Task: estimate the r2SCAN result for cubic Fe$_6$Sn$_{23}$ (space group Fm$\bar{3}$m, #225).
Answer: crystallographic density D$_x$ 7.62 g/cm3, energy above the convex hull of competing phases 239 meV/atom, cohesive energy per atom 3.31 eV/atom and DOS at E$_F$ 0.55 per eV per atom

Task: estimate the r2SCAN result for orthorhombic LaYPdPt (space group Amm2, #38).
Answer: density of states at the Fermi level 0.63 per eV per atom

Task: estimate the r2SCAN result for a triclinic Cd$_{31}$SnSe$_{24}$S$_8$(210) slab (space group P1, #1).
Answer: surface energy γ 0.31 J m-2

Q: What does HSEsol give for CdFe$_2$O$_4$ spinel ferrite?
A: The m$_{spin}$(Fe) is 4.03 μB.

Q: What does HSE06 give for orthorhombic CoGaS (space group Pmn2$_1$, #31) (remark: doubtful)?
A: The calculated E$_{gap}$ is 0.45 eV.

Q: What does PBEsol give for a neutral zinc-on-tellurium antisite (Zn_Te) in Cu2 Ge1 S2 Te2 Zn1 (space group #42) (cell size N_atoms = 32)?
A: The electronic density of states near the Fermi level (within about 0.4 eV) is 0.190 states/eV per atom.

Q: What does r2SCAN+rVV10 give for an orthorhombic Ag$_2$SnTeS$_2$(100) slab (space group Cmc2$_1$, #36) (outermost layer Ag, subsurface S)?
A: The outward displacement of the outermost Ag atoms relative to the slab centre is -0.48 Å.

Q: What does HSE06 give for orthorhombic Sr$_2$CdAu (space group Amm2, #38)?
A: The calculated E$_{gap}$ is 0.00 eV.

Q: What does r2SCAN+U and HSE06 give for monoclinic Sr$_2$LaMoO$_6$ (space group C2/m, #12)?
A: The strongest infrared line wavenumber is 445 cm⁻¹, the intensity of the strongest IR band is 2127 km/mol, the sum of infrared (IR) band intensities is 12853 km/mol and the highest polar longitudinal optical phonon frequency is 718 cm⁻¹.

Task: estimate the MACE-MPA-0 (machine-learned potential) result for trigonal Sr$_2$BO$_3$Br (space group P321, #150).
Answer: average volume per atom 22.7 Å³/atom

Task: estimate the r2SCAN result for GaAl3As3Sb (space group P3m1).
Answer: calculated E$_{gap}$ 0.53 eV

Q: What does ωB97X give for Sr3SiH2 (space group Cmcm)?
A: The calculated lowest direct band-gap energy E$_{dir}$ is 4.625 eV.